* BeZnI3Br in P1: rVV10 formation energy -0.9 eV per atom
* Zr6O in P-31m, NSP calculation: r²SCAN formation energy -0.9 eV per atom
* Sc3CoAl3Sn2 in P-62m: r²SCAN formation energy -0.6 eV per atom
* ordered Hf0.5Zr0.5In0.5Al0.5 in P4mm: r²SCAN formation energy -0.4 eV per atom
* DyTiO3Cl in C2/m: r²SCAN formation energy -3.4 eV per atom
* Sb3Te7 in R-3m: r2SCAN+rVV10 formation energy 0.0 eV per atom
* ordered Mg0.5Cd0.5GeP2 in I-4: AM05 (remark: doubtful: it includes the strain energy of another functional's geometry) formation energy -0.2 eV per atom
* C14H16BrNO4 in P21: r2SCAN+rVV10 formation energy -0.3 eV per atom